Computed values

Formula, Space group, Functional, Result
Ce2O2CN2, "P-3m1, No. 164", r2SCAN meta-GGA, volume of the conventional unit cell 112.2 Å³; number of atoms in the cell 7; volume per atom 16.03 Å³
BaCdGa, P63/mmc, HSE06 hybrid DFT, volume of the conventional unit cell (Z = 2) 185.3 Å³; volume per atom 30.88 Å³
InCuV, "P4/nmm, No. 129", r2SCAN meta-GGA, volume of the conventional unit cell 92.02 Å³; number of atoms in the cell 6
Y2IrAgC, P4/mmm, r2SCAN+SOC, volume of the conventional unit cell 96.79 Å³; number of formula units Z 1
Zn15Nd2Ge2, "R-3m, No. 166", DFT (PBEsol), "volume of the conventional unit cell (hexagonal axes, 57 atoms) 912.0 Å³"
BC, "C2/m, No. 12", HSE06 hybrid DFT, volume of the conventional unit cell (16 atoms) 122.9 Å³
ScLi2O6Cl, "R-3, No. 148", r2SCAN meta-GGA, "volume of the conventional unit cell (hexagonal axes, Z = 3) 272.8 Å³"
Cu3GaN, Pm-3m, DFT (PBEsol), volume of the conventional unit cell (5 atoms) 60.05 Å³; volume per atom 12.01 Å³
ZrHfSe2Te2, "Pm, No. 6", HSE06+D3(BJ), volume of the conventional unit cell (6 atoms) 155.7 Å³
zincblende mercury(II) selenide, -, r2SCAN meta-GGA, volume of the conventional unit cell 237.5 Å³; number of formula units Z 4; volume per atom 29.69 Å³
LuF3 (lutetium(III) fluoride), "P-3m1, No. 164", PBE+D3, volume of the conventional unit cell 56.70 Å³; number of formula units Z 1; volume per atom 14.18 Å³
Zn5Se2Te3, "C2/m, No. 12", DFT (PBE), volume of the conventional unit cell 446.6 Å³; number of formula units Z 2; volume per atom 22.33 Å³
Zn2CoSc3, "P4/mmm, No. 123", DFT (PBEsol), volume of the conventional unit cell (6 atoms) 101.1 Å³; volume per atom 16.85 Å³
Nb3Ta, "Cmcm, No. 63", HISS, volume of the conventional unit cell 287.0 Å³; number of formula units Z 4
Pt3Hg3Ga2, Pm, PET-OMat-S (machine-learned potential), volume of the conventional unit cell (Z = 1) 167.2 Å³
FeCu5S4, "Pm, No. 6", r2SCAN meta-GGA, volume of the conventional unit cell 158.5 Å³; number of atoms in the cell 10
RuHf2Si2, "C2/m, No. 12", PET-OMAD-S (machine-learned potential), volume of the conventional unit cell 323.9 Å³; number of atoms in the cell 20
MgZnO2, C2/m, rigid-ion Morse (force field), volume of the conventional unit cell 222.9 Å³; number of formula units Z 6
InCl (indium monochloride), "Cmcm, No. 63", r2SCAN+rVV10, volume of the conventional unit cell 225.0 Å³; number of atoms in the cell 8
Ti2AlCu, P4/mmm, MACE-MPA-0 (machine-learned potential), volume of the conventional unit cell (4 atoms) 60.51 Å³
perovskite TaThN3, -, r2SCAN+rVV10, volume of the conventional unit cell 65.75 Å³; number of formula units Z 1; volume per atom 13.15 Å³
Ga2In2AsSb3, "P-4m2, No. 115", PET-OMAD-S (machine-learned potential), volume of the conventional unit cell 239.4 Å³; number of formula units Z 1
Zn8CdMgO10, "Cmmm, No. 65", r2SCAN meta-GGA, volume of the conventional unit cell (40 atoms) 405.8 Å³
SrB4O7 (strontium tetraborate), "Pmn2_1, No. 31", r2SCAN+rVV10, volume of the conventional unit cell 199.2 Å³; number of formula units Z 2